{"compound": "YNi2Au3", "space_group": "C2221", "system": "compare: mixture", "method": "BEEF-vdW", "formation energy in BEEF-vdW [eV per atom]": -0.462, "spread of the formation energy over BEEF-vdW's ensemble [eV per atom]": 0.091, "spread of the energy above the mixture of its competing phases [meV per atom]": 42, "share of the ensemble in which it lies below the mixture of its competing phases [%]": 35}